Calculations on Ba3CaTb8Pd4O20 (I4) with r²SCAN yield a unit cell volume of 998.6 Å³, a number of formula units Z of 2 and a volume per atom of 13.87 Å³.
Calculations on Fe6Co2Pt (Immm) with r²SCAN yield a volume of the conventional unit cell (Z = 2) of 218.9 Å³.
Calculations on LaIr6Ge4 (P-6m2) with r²SCAN yield a unit cell volume (11 atoms) of 175.9 Å³ and a volume per atom of 15.99 Å³.
With vdW-DF-cx, we obtain for rutile TaO2 a volume of the conventional unit cell (Z = 2) of 70.25 Å³.
Calculations on Ru3Ni2 (Cmmm) with HSE yield a unit cell volume of 122.3 Å³ and a number of formula units Z of 2.
With r2SCAN+D3(BJ)-ATM, we obtain for ordered ZrIn0.5Al0.5 (I-4m2) a cell volume (8 atoms) of 166.9 Å³.
Calculations on HfTiS4 (C2/m) with r2SCAN+D3(BJ) yield a cell volume of 247.7 Å³ and a number of formula units Z of 2.
Calculations on Sc5Fe4Pd (P4/mmm) with r²SCAN yield a cell volume (10 atoms) of 171.7 Å³.
Calculations on Li2MgI4 (Cmmm) with GGA-PBEsol yield a unit cell volume of 413.4 Å³ and a number of atoms in the cell of 14.
With DFT-LDA, we obtain for AuAl (R-3m) a volume of the conventional unit cell (hexagonal axes) of 96.58 Å³, a number of atoms in the cell of 6 and a volume per atom of 16.10 Å³.
Calculations on TiTaMoRh (F-43m) with GGA-PBEsol yield a unit cell volume of 245.1 Å³ and a number of atoms in the cell of 16.
With RPBE, we obtain for C (R-3) a volume of the unit cell (hexagonal axes, 24 atoms) of 137.7 Å³.
With r²SCAN, we obtain for Ca2Pt2Si (Fdd2) a unit cell volume (40 atoms) of 837.2 Å³ and a volume per atom of 20.93 Å³.
With GGA-PBE, we obtain for MgSnO3 (C2/m) a unit cell volume (20 atoms) of 263.1 Å³.
With PET-OMAD-S (machine-learned potential), we obtain for TiVW2N2 (Imm2) a cell volume V (Z = 2) of 137.0 Å³.
Calculations on L10 NbIr with r²SCAN yield a unit cell volume of 31.72 Å³, a number of atoms in the cell of 2 and a volume per atom of 15.86 Å³.
With r2SCAN+rVV10, we obtain for Li3Ag3Sn (R3m) a conventional cell volume (hexagonal axes) of 347.8 Å³ and a number of atoms in the cell of 21.
With r²SCAN, we obtain for Rb4AuBr3 (Cmmm) a cell volume of 667.8 Å³ and a number of formula units Z of 2.
With TPSS, we obtain for TaV5 (Cmmm) a conventional cell volume of 168.3 Å³ and a number of atoms in the cell of 12.
Calculations on C24H20N4O4 (P-1) with r2SCAN+rVV10 yield a cell volume V of 475.8 Å³, a number of atoms in the cell of 52 and a volume per atom of 9.150 Å³.
Calculations on rock-salt TiN with r²SCAN yield a volume of the unit cell (8 atoms) of 76.24 Å³.
With GGA-PBEsol, we obtain for Hg4ZnCd5S6Te4 (Cm) a cell volume V (40 atoms) of 1115 Å³.
With r2SCAN+D4, we obtain for ZnCdO2 (P4/mmm) a conventional cell volume of 45.87 Å³, a number of formula units Z of 1 and a volume per atom of 11.47 Å³.
With GGA-PBEsol, we obtain for Ca2AlBiO6 (Fm-3m) a volume of the conventional unit cell (Z = 4) of 481.8 Å³ and a volume per atom of 12.04 Å³.